According to r²SCAN, Sr3Ca2Al9 in R-3m has an absorption of a small sphere in water (400 to 700 nm) of 15 μm²/μm³ and an absorption of a small sphere in water (700 to 1350 nm) of 5.6 μm²/μm³.

According to r²SCAN, Ag₃Hf₃S₈ in R3̄m has an absorption of a small sphere in water (400 to 700 nm) of 7.3 μm²/μm³ and an absorption of a small sphere in water (700 to 1350 nm) of 3.2 μm²/μm³.

At the r²SCAN level, Ga₂La₈Ni in C2/m shows an absorption of a small sphere in water (400 to 700 nm) of 14 μm²/μm³ and an absorption of a small sphere in water (700 to 1350 nm) of 3.8 μm²/μm³.

At the r²SCAN level, RhTa₃W₂ in P4/mmm shows an absorption of a small sphere in water (400 to 700 nm) of 12 μm²/μm³ and an absorption of a small sphere in water (700 to 1350 nm) of 3.4 μm²/μm³.

At the r²SCAN level, Au₅SnZn in P4/mmm shows an absorption of a small sphere in water (400 to 700 nm) of 20 μm²/μm³ and an absorption of a small sphere in water (700 to 1350 nm) of 2.4 μm²/μm³.

According to r2SCAN+rVV10, AgBiSr in Pnma has an absorption of a small sphere in water (400 to 700 nm) of 9.3 μm²/μm³ and an absorption of a small sphere in water (700 to 1350 nm) of 2.0 μm²/μm³.

At the r²SCAN level, Ag₈AlCa₃ in R3m shows an absorption of a small sphere in water (400 to 700 nm) of 30 μm²/μm³ and an absorption of a small sphere in water (700 to 1350 nm) of 3.4 μm²/μm³.

At the r2SCAN+rVV10 level, La₂OSnSr in P4/mmm shows an absorption of a small sphere in water (400 to 700 nm) of 18 μm²/μm³ and an absorption of a small sphere in water (700 to 1350 nm) of 11 μm²/μm³.

According to r²SCAN, SbSc₂Se in Pmmn has an absorption of a small sphere in water (400 to 700 nm) of 15 μm²/μm³ and an absorption of a small sphere in water (700 to 1350 nm) of 7.9 μm²/μm³.

According to r2SCAN+rVV10, AlLa₆Se₅ in C2/m has an absorption of a small sphere in water (400 to 700 nm) of 24 μm²/μm³ and an absorption of a small sphere in water (700 to 1350 nm) of 15 μm²/μm³.

At the r²SCAN level, Si₆Ta₂V in C222 shows an absorption of a small sphere in water (400 to 700 nm) of 7.3 μm²/μm³ and an absorption of a small sphere in water (700 to 1350 nm) of 3.3 μm²/μm³.

At the r²SCAN level, In₅Mg₄Sn₂ in P2/m shows an absorption of a small sphere in water (400 to 700 nm) of 8.4 μm²/μm³ and an absorption of a small sphere in water (700 to 1350 nm) of 1.3 μm²/μm³.

According to r²SCAN, Al₂CaGa₂ in I4/mmm has an absorption of a small sphere in water (400 to 700 nm) of 9.2 μm²/μm³ and an absorption of a small sphere in water (700 to 1350 nm) of 5.9 μm²/μm³.

According to r²SCAN, GeInNa in F4̄3m has an absorption of a small sphere in water (400 to 700 nm) of 7.4 μm²/μm³ and an absorption of a small sphere in water (700 to 1350 nm) of 4.1 μm²/μm³.

According to r²SCAN, AlPt₅Sc₆ in P2/m has an absorption of a small sphere in water (400 to 700 nm) of 25 μm²/μm³ and an absorption of a small sphere in water (700 to 1350 nm) of 6.8 μm²/μm³.

At the r²SCAN level, AlSiTm in Cmcm shows an absorption of a small sphere in water (400 to 700 nm) of 11 μm²/μm³ and an absorption of a small sphere in water (700 to 1350 nm) of 4.3 μm²/μm³.